crystal & space group & method & remark & result & expt. \\
\hline
tetragonal KN$_3$ & - & RPBE & - & high-frequency dielectric constant 2.30 & electronic permittivity 2.3 \\
α-MnSO$_4$ & - & HSE06 & - & high-frequency dielectric constant 2.73; index of refraction (n) 1.65; n$_{max}$ − n$_{min}$ 0.012; normal-incidence reflectivity from ε$_∞$ 0.060; electronic polarizability 6.35 Å³ per formula unit & - \\
Ca2CoTaO6 & P2_1/m, no. 11 & HSE06 & - & high-frequency dielectric constant 4.96; index of refraction (n) 2.23; n$_{max}$ − n$_{min}$ 0.256; normal-incidence reflectivity from ε$_∞$ 0.145; electronic polarizability 15.8 Å³ per formula unit & - \\
La2ZnNiO6 & C2/m & HSE06 & - & high-frequency dielectric constant 6.53; index of refraction (n) 2.56; n$_{max}$ − n$_{min}$ 0.043; normal-incidence reflectivity from ε$_∞$ 0.191; electronic polarizability 17.8 Å³ per formula unit & - \\
GdCuS$_2$ & P2$_1$/c & HSE06 & - & high-frequency dielectric constant 7.57; index of refraction (n) 2.75; n$_{max}$ − n$_{min}$ 0.091; normal-incidence reflectivity from ε$_∞$ 0.218; electronic polarizability 12.4 Å³ per formula unit & - \\
ZrNbO$_4$F & P222$_1$ & r2SCAN & - & high-frequency dielectric constant 4.27; ε$_{ion}$ 21.9; index of refraction (n) 2.07; n$_{max}$ − n$_{min}$ 0.289; normal-incidence reflectivity from ε$_∞$ 0.121; electronic polarizability 11.6 Å³ per formula unit & - \\
AlMoO$_3$ & P2$_1$/m & HSE06 & - & high-frequency dielectric constant 3.95; index of refraction (n) 1.99; n$_{max}$ − n$_{min}$ 0.281; normal-incidence reflectivity from ε$_∞$ 0.109; electronic polarizability 7.06 Å³ per formula unit & - \\
Na4Ga3Si3O12Cl & P-43n & r2SCAN & - & high-frequency dielectric constant 2.34; ε$_{ion}$ 2.81; index of refraction (n) 1.53; n$_{max}$ − n$_{min}$ 0.000; normal-incidence reflectivity from ε$_∞$ 0.044; electronic polarizability 26.4 Å³ per formula unit & - \\
Cs$_2$ThCl$_6$ & P$\bar{3}$m1 & r2SCAN and r2SCAN+rVV10 & - & high-frequency dielectric constant 2.83; ε$_{ion}$ 3.86; index of refraction (n) 1.68; n$_{max}$ − n$_{min}$ 0.023; normal-incidence reflectivity from ε$_∞$ 0.065; electronic polarizability 26.6 Å³ per formula unit & - \\
BiCoIrO$_6$ & P4$_2$nm & HSE06 & - & high-frequency dielectric constant 10.1; index of refraction (n) 3.18; n$_{max}$ − n$_{min}$ 0.571; normal-incidence reflectivity from ε$_∞$ 0.271; electronic polarizability 19.0 Å³ per formula unit & - \\
CuTaF$_6$ & I4/m & r2SCAN & has imaginary modes & high-frequency dielectric constant 3.32; index of refraction (n) 1.82; n$_{max}$ − n$_{min}$ 0.147; normal-incidence reflectivity from ε$_∞$ 0.085; electronic polarizability 13.5 Å³ per formula unit; maximum polar-mode LO frequency ω$_{LO}$ 634 cm⁻¹ & - \\
Ba$_2$CaSi$_4$B$_2$O$_{14}$ & I$\bar{4}$2m & HSE06 & - & high-frequency dielectric constant 2.61; index of refraction (n) 1.61; n$_{max}$ − n$_{min}$ 0.007; normal-incidence reflectivity from ε$_∞$ 0.055; electronic polarizability 25.7 Å³ per formula unit & - \\